First-principles data

Ni2 Tc1 (#71) by r²SCAN → magnetic moment 0.00 μB/formula unit
P1 S1 U1 (#129) by r²SCAN+rVV10 (remark: the magnetic order is undecided) → magnetic moment 2.5 μB/formula unit
B2 Hf1 N1 Ta1 (#160) by r²SCAN → total magnetic moment per formula unit 0.00 μ_B
B2 Ba1 Rh2 (#139) by GGA-PBEsol → total magnetic moment 0.00 μB/formula unit
As2 In1 W17 (#123) by r²SCAN → total spin moment 0.00 μB/formula unit
Ba1 Cl3 F3 Pb2 (#189) by HSE → total magnetic moment 0.00 μB/formula unit
MnB<sub>4</sub> (manganese tetraboride) (#58) by r²SCAN → magnetic moment per formula unit 0.00 μB
NpAs<sub>2</sub> (neptunium diarsenide) (#129) by r²SCAN → total magnetic moment 0.00 μB/formula unit
Bi2 Cs1 Li1 S4 (#63) by GGA-PBE → net magnetic moment 0.00 μB per formula unit
Lu1 Rb1 S2 (#166) by r²SCAN → total magnetic moment 0.00 μB per formula unit
InTe (indium(II) telluride) (#194) by HSE → total magnetic moment 0.00 μB per formula unit
ZrFe6Si5Ge (P-6m2) by LDA (remark: not the ground state) → magnetic moment per formula unit 6.27 μB
Bi2 Ca1 O4 (#166) by HSE06+D3 → total magnetization 0.00 μB per formula unit
Rb3TaSe4 (Pnma) by r²SCAN+rVV10 → magnetic moment 0.00 μB/formula unit
Cd1 Mg1 Sn1 (#186) by r²SCAN → total spin moment per formula unit 0.00 μB
Nb3 O12 Ta5 (#150) by HSE → magnetic moment per formula unit 0.00 μB